crystal, symmetry, functional, result
monoclinic Ca2ScSbN4, "P2/c, monoclinic", r2SCAN+rVV10, volume of the conventional unit cell 204.0 Å³; number of formula units Z 2; volume per atom 12.75 Å³
orthorhombic K2PdTe2, "Immm, orthorhombic", r2SCAN+rVV10, volume of the conventional unit cell (Z = 2) 319.7 Å³; volume per atom 31.97 Å³
orthorhombic Cd3HgSeS3, "Imm2, orthorhombic", MACE-MPA-0 (machine-learned potential), cell volume V 878.3 Å³; number of atoms in the cell 32
tetragonal BaGa3Al, "I4mm, tetragonal", r2SCAN+rVV10+SOC, volume of the unit cell (10 atoms) 223.5 Å³; volume per atom 22.35 Å³
Ba18BiV11O48, Cm, r2SCAN, cell volume (Z = 2) 2512 Å³; volume per atom 16.10 Å³
tetragonal Pd2Al, "I4/mcm, tetragonal", PET-MAD-S 1.6 (machine-learned potential), conventional cell volume (12 atoms) 177.8 Å³
tetragonal Rh4AuMg3, "P4/mmm, tetragonal", r2SCAN, cell volume (Z = 1) 119.8 Å³
trigonal La2Y2O5(O2), "P-3m1, trigonal", r2SCAN, volume of the unit cell 164.7 Å³; number of atoms in the cell 11
triclinic DyNiPtO4, "P-1, triclinic", r2SCAN+U, cell volume 511.1 Å³; number of formula units Z 6; volume per atom 12.17 Å³
B1 KBr, -, r2SCAN, volume of the unit cell (8 atoms) 288.5 Å³
rhombohedral Na5InF8, "R-3m, rhombohedral", SevenNet-l3i5 (machine-learned potential), volume of the conventional unit cell (hexagonal axes) 651.3 Å³; number of formula units Z 3
orthorhombic BaCe4O6, "Cmcm, orthorhombic", r2SCAN, unit cell volume 746.2 Å³; number of atoms in the cell 44
V4NbC4, I4/m, PBEsol, unit-cell volume 181.8 Å³; number of formula units Z 2
orthorhombic MgCd2SSe2, "Cmc21, orthorhombic", PET-OMat-S+D3(BJ) (machine-learned potential), unit cell volume (24 atoms) 634.2 Å³; volume per atom 26.42 Å³
hexagonal TaC, "P63/mmc, hexagonal", MACE-MPA-0 (machine-learned potential), volume of the unit cell 52.50 Å³; number of atoms in the cell 4; volume per atom 13.12 Å³
tetragonal ScAgF4, "P4/mmm, tetragonal", r2SCAN+D3(BJ)-ATM, conventional cell volume (Z = 1) 75.24 Å³
hexagonal Pb3BiCuSnTe6, "P63, hexagonal", r2SCAN, cell volume (24 atoms) 830.2 Å³
orthorhombic Li4CuNBrCl, "Imm2, orthorhombic", optPBE-vdW, unit-cell volume 267.8 Å³; number of formula units Z 2; volume per atom 16.74 Å³
monoclinic Ag2CdSiSTe3, "Cm, monoclinic", PBEsol, unit-cell volume (16 atoms) 447.6 Å³; volume per atom 27.98 Å³
orthorhombic Ca2Cu4In3, "Cmce, orthorhombic", r2SCAN, cell volume (Z = 4) 707.8 Å³
Al2BiSbO8, Cmmm, r2SCAN, unit cell volume (24 atoms) 256.0 Å³
Sr2Pt4Sn3Bi, P-4m2, r2SCAN, unit cell volume (Z = 1) 238.7 Å³; volume per atom 23.87 Å³
trigonal WMo4Ni, "P3m1, trigonal", EAM (force field), cell volume V 99.16 Å³; number of formula units Z 1
Ga2Al2AsSb3, Pm, PBE, unit-cell volume 231.4 Å³; number of formula units Z 1